Calculated properties

| Formula | Symmetry | System | Functional | Remark | Result |
|---|---|---|---|---|---|
| Na2InSn | P4/mmm, tetragonal | - | r²SCAN+rVV10 | - | volume 25.2 Å³/atom |
| GaAlSb2 | R3m, rhombohedral | - | PET-OMAD-S (machine-learned potential) | without LO-TO splitting | top optical phonon 315 cm-1 |
| IrPtSi2 | P21/m, monoclinic | neutral antisite Pt on the Ir sublattice, 32-atom supercell | PBEsol | - | density of states within about 0.4 eV of the Fermi level 0.169 states/eV per atom |
| CrB-type ZrAl | Cmcm, orthorhombic | - | LDA | - | net moment 0.00 μB/atom |
| Cs4BeP2 | R-3m, rhombohedral | - | r²SCAN+rVV10 | - | density 3.61 g/cm³; energy above competing phases -65 meV/atom; cohesive energy 2.54 eV/atom |
| TiMnFeAl | F-43m, cubic | - | r²SCAN | - | density 5.60 g/cm³; energy above competing phases -2 meV/atom; cohesive energy 4.35 eV/atom; states at Fermi level 0.43 per eV per atom |
| LaUOF5 | P-6m2, hexagonal | - | r²SCAN | - | energy of formation -4.14 eV/atom |
| MgNi2O4 | P2/m, monoclinic | - | r²SCAN | - | volume 9.9 Å³/atom |
| Co2PdPt2 | P4/mmm, tetragonal | - | r²SCAN | - | density 14.85 g/cm³; cohesive energy 5.09 eV/atom |
| ZrTa2C3 | P21/m, monoclinic | uniaxially strained by +0.5% along [001] | r²SCAN | - | density of states within about 0.4 eV of the Fermi level 0.274 states/eV per atom; energy relative to the unstrained cell 0.433 meV/atom; uniaxial stress, positive in tension 2.316 GPa |
| PtCu2 | I4/mmm, tetragonal | - | PBEsol | - | energy of formation -0.11 eV/atom |
| CoPtIrAl3 | P4mm, tetragonal | - | PET-OMat-S (machine-learned potential) | - | energy of formation -0.82 eV/atom |